Task: estimate the LDA result for Ge substituting for Sn (site 2 of 2) in Sn2PtS3Se3 in P3m1 (1 in 8) (remark: doubtful: it includes the strain energy of another functional's geometry).
Answer: substitutional energy 0.66 eV

Q: What does r2SCAN give for Y2ScAlO in P4/mmm?
A: The unscreened plasma energy of the conduction electrons is 3.68 eV, the energy of the lowest plasmon mode is 9.06 eV, the LSPR quality factor −ε′/ε″ (λ = 633 nm) is 0.02, the absorptance averaged over the solar spectrum in the opaque limit is 46 %, the T<sub>lum</sub> (film thickness 10 nm) is 22 % and the width of the hyperbolic region is 0.00 eV.

Q: What does r²SCAN+U+rVV10 give for Mn<sub>2</sub>O<sub>6</sub>Ti in C2/m, monoclinic?
A: The calculated E<sub>g</sub> is 2.27 eV.

Q: What does r²SCAN+U+rVV10 give for K<sub>2</sub>WCl<sub>6</sub> (potassium hexachlorotungstate(IV)) in C2/m, monoclinic?
A: The conduction-band effective mass is 5.30 m_0.

Q: What does r²SCAN+rVV10 with HSE06 band edges give for Cd replacing In in cubic indium arsenide in F-43m, cubic (Δμ at the growth limit of lowest defect ΔH<sub>f</sub>)?
A: The formation energy with the Fermi level at midgap is 0.53 eV.

Q: What does r2SCAN give for AsSc<sub>2</sub>Te in R3m, rhombohedral?
A: The lightness in the CIE L*a*b* color space is 68, the redness (a*) is -1, the yellowness (b*) is -1 and the CIE 1976 a,b chroma is 1.

Q: What does PBEsol give for BiLi<sub>6</sub>O<sub>8</sub>Ta in Fmm2, orthorhombic (uniaxial strain ε = -3% along [010]) (remark: doubtful)?
A: The hole effective mass m<sub>h</sub>* harmonically averaged over directions is 2.478 m_0.

Q: What does BEEF-vdW give for the (110) surface of IrNiCuAl in F-43m (4.1 Å film)?
A: The electronic DOS in a window of about ±0.2 eV centered on the Fermi energy is 0.960 states/eV per atom.

Q: What does DD-RSH-CAM give for F replacing O in C-type lutetium oxide (remark: further charges may be stable)?
A: The ZPL for capture of a valence-band hole (initial charge state 0) is 6.18 eV, the E<sub>rel</sub> (h⁺ capture at q = 0) is 1.33 eV, the ⟨ħω⟩ (h⁺ capture, initial q = 0) is 50 meV, the S (Huang–Rhys, lower bound) for h⁺ capture at q = 0 is 26.6, the ΔE<sub>b</sub> (classical, nonradiative hole capture, q = 0) is 4.45 eV and the emission maximum assuming radiative hole capture by a center of charge 0 is 4.86 eV.

Q: What does r²SCAN+U+rVV10 give for B<sub>2</sub>F<sub>8</sub>V in C2/m, monoclinic?
A: The formation enthalpy is -3.00 eV/atom.

Task: estimate the r²SCAN+U result for F<sub>6</sub>K<sub>2</sub>W in P4<sub>2</sub>/mnm, tetragonal.
Answer: atomic volume 18.9 Å^3/atom

Task: estimate the r2SCAN result for Co<sub>3</sub>Ni<sub>12</sub>Pt in P4/mmm, tetragonal.
Answer: ω<sub>p</sub> 5.81 eV, rms electron group velocity at E<sub>F</sub> 3.66 ×10⁵ m/s, ρ<sub>0</sub> × λ 7.50 ×10⁻¹⁶ Ω m², lowest Drude plasma frequency 5.76 eV, largest principal plasma frequency 5.83 eV and best-axis ρλ 7.35 ×10⁻¹⁶ Ω m²